Computed values

Compound; Space group; Theory; Remark; Result
Y4S3O4; Amm2, No. 38; MACE-MPA-0 (machine-learned potential); -; unit cell volume (22 atoms) 383.1 Å³
C15 NbCo2; -; PBEsol; -; unit-cell volume (Z = 8) 293.5 Å³
Na2Li2Cu4S5; R-3m, No. 166; r2SCAN+rVV10; -; "unit cell volume (hexagonal axes) 630.2 Å³; number of atoms in the cell 39"
alpha-quartz SiO2; P3_221, No. 154; BKS (force field); -; "unit-cell volume (9 atoms) 114.5 Å³; volume per atom 12.72 Å³"
In2Ga3AlNP5; Cm, No. 8; GFN1-xTB (tight binding); -; unit cell volume (24 atoms) 519.4 Å³
CuZnSi; P6_3/mmc, No. 194; r2SCAN; -; "volume of the unit cell 85.62 Å³; number of atoms in the cell 6; volume per atom 14.27 Å³"
Pd2CuAu2; C2/m, No. 12; r2SCAN; -; "volume of the unit cell 306.8 Å³; number of formula units Z 4; volume per atom 15.34 Å³"
LiZr4Se5; R3m; r2SCAN; -; unit cell volume (hexagonal axes, Z = 3) 601.2 Å³
SrPdSb; P-6m2, No. 187; PET-OMAD-S (machine-learned potential); -; unit cell volume (Z = 1) 78.61 Å³
ZnPt2Si2; C2/m; HSE12; -; volume of the unit cell (10 atoms) 159.4 Å³
SnS; Pnma, No. 62; PBEsol; -; "cell volume V 186.8 Å³; number of atoms in the cell 8"
NiCu; Cmmm, No. 65; WC; -; "unit cell volume 43.29 Å³; number of formula units Z 2"
BeZnSn2As4; I-4; PBEsol; -; "unit-cell volume 374.4 Å³; number of atoms in the cell 16"
RbMnSb; P4/nmm, No. 129; rMS-RPBEl; not the ground state; "unit cell volume (Z = 2) 210.2 Å³; volume per atom 35.04 Å³"
BaSrHf2O6; Pmm2; MACE-MPA-0 (machine-learned potential); -; "volume of the conventional unit cell 145.3 Å³; number of formula units Z 1"
VTa2NbC4; R3m, No. 160; PBEsol; -; unit cell volume (hexagonal axes, 24 atoms) 250.5 Å³
Mo4ZnAlC2; P-6m2; PBEsol; -; "volume of the unit cell (Z = 1) 104.0 Å³; volume per atom 13.00 Å³"
Li2AgSn; F-43m, No. 216; r2SCAN; -; "conventional cell volume 280.0 Å³; number of formula units Z 4"
Ca3MnO4; P4/mmm, No. 123; PBEsol; not the ground state; "conventional cell volume 102.7 Å³; number of atoms in the cell 8"
ScMgPt2; I4/mmm, No. 139; r2SCAN; -; "cell volume 132.7 Å³; number of formula units Z 2; volume per atom 16.59 Å³"
CaO; P4/mmm, No. 123; r2SCAN; -; "cell volume V (34 atoms) 497.8 Å³; volume per atom 14.64 Å³"
Ir12FeCo2; I4/m; PET-OMat-S (machine-learned potential); -; "volume of the conventional unit cell 414.5 Å³; number of atoms in the cell 30; volume per atom 13.82 Å³"
Zn4B6O13; I-43m, No. 217; r2SCAN; -; unit cell volume (Z = 2) 415.4 Å³
SnSi7GeC; Cm, No. 8; PBEsol; -; cell volume (20 atoms) 380.9 Å³